Task: estimate the DFT-r2SCAN result for a (211) slab of MnCoB in #51.
Answer: surface energy per unit area 2.87 J/m^2

Q: What does r2SCAN+rVV10 give for a (12-30) slab of Ta3Se4 in #176?
A: The surface energy per unit area is 0.97 J/m^2.

Task: estimate the DFT-r2SCAN result for a (213) slab of Be2PbSiP4 in #82 (remark: may be polar).
Answer: surface energy per unit area 0.88 J/m^2

Task: estimate the r2SCAN+rVV10 result for a (116) slab of ZnSnSb2 in #122.
Answer: surface energy per unit area 0.67 J/m^2

Q: What does DFT-r2SCAN give for a (11-1) slab of BaCuN in #15?
A: The surface energy per unit area is 0.82 J/m^2.

Q: What does DFT-r2SCAN give for a (010) slab of BaAg2SiS4 in #23 (terminated by 2 S over BaAg2Si)?
A: The surface energy per unit area is 0.35 J/m^2.

Q: What does DFT-r2SCAN give for a (11-20) slab of Ni2TiSi in #194 (treated as non-magnetic)?
A: The surface energy per unit area is 2.44 J/m^2.

Q: What does DFT-r2SCAN give for a (111) slab of MoRhP in #62?
A: The surface energy per unit area is 2.24 J/m^2.

Q: What does r2SCAN+rVV10 give for a (001) slab of TlSn2Br5 in #14?
A: The surface energy per unit area is 0.27 J/m^2.

Q: What does r2SCAN+D3(BJ)-ATM give for a (11-20) slab of ScO in #166 (9.8 Å slab)?
A: The surface energy per unit area is 1.37 J/m^2.

Task: estimate the DFT-r2SCAN result for the (10-17) surface of CsLaS2 in R-3m.
Answer: surface energy per unit area 0.38 J/m^2

Q: What does DFT-r2SCAN give for a (100) slab of V3Ru4Ni in #139 (4.2 Å slab)?
A: The surface energy per unit area is 2.63 J/m^2.